First-principles data

r²SCAN+U gives Ba₃CaMn₃O₉ in P6̄m2 a magnetic moment of 0.00 μB per formula unit.
DFT-r2SCAN gives Re4OsC in P-6m2 a total spin moment of 0.00 μB per formula unit.